DFT results

| compound | symmetry | functional | remark | result |
|---|---|---|---|---|
| monoclinic tungsten hafnium vanadium oxide (WHfVO6) | P2 | MACE-MPA-0 (machine-learned potential) | doubtful: it relaxed to a cell whose proportions differ from the given one's by over 8% | cell volume (Z = 1) 206.7 Å³; volume per atom 22.96 Å³ |
| tetragonal rubidium magnesium bromide (Rb2MgBr4) | I4/mmm | r2SCAN+rVV10 | - | cell volume 467.5 Å³; number of formula units Z 2 |
| rhombohedral cesium potassium silver antimonide (CsK2Ag3Sb2) | R-3m | DFT (LDA) | - | cell volume (hexagonal axes, Z = 3) 706.3 Å³; volume per atom 29.43 Å³ |
| NiAu2Zn | Fm-3m | DFT-r2SCAN | - | cell volume (16 atoms) 234.2 Å³; volume per atom 14.64 Å³ |
| rhombohedral ordered Sc0.75In0.25N | R-3m | DFT-PBEsol | - | cell volume (hexagonal axes) 276.9 Å³; number of atoms in the cell 24; volume per atom 11.54 Å³ |
| O1-NiO2 | P-3m1 | r2SCAN+U+rVV10 | - | cell volume (Z = 1) 28.89 Å³ |
| triclinic Mo2SeI2 | P1 | DFT-r2SCAN | - | cell volume 437.4 Å³; number of atoms in the cell 15 |
| monoclinic Cu2HgSnTe3Se | Cm | HISS | - | cell volume 457.6 Å³; number of formula units Z 2 |
| monoclinic lead cadmium sulfide (Pb3Cd2S5) | C2/m | DFT-HSE06 | - | cell volume 483.2 Å³; number of atoms in the cell 20; volume per atom 24.16 Å³ |
| monoclinic TaVSbTe6 | P2 | r2SCAN+rVV10 | - | cell volume 527.6 Å³; number of atoms in the cell 18; volume per atom 29.31 Å³ |
| tetragonal PdSiB2O6 | I-42d | r2SCAN+rVV10 | - | cell volume 854.4 Å³; number of formula units Z 8 |
| rhombohedral C3H12AlN | R3m | r2SCAN+D3(BJ)-ATM | - | cell volume (hexagonal axes) 476.2 Å³; number of atoms in the cell 51 |